Calculated properties

| crystal | symmetry | system | theory | substitution energy [eV] |
|---|---|---|---|---|
| rhombohedral La₈NP₃S₃ | R3̄m | substitutional Se on the S site (SeS), 1/6 substitution | HSE06 | 0.35 |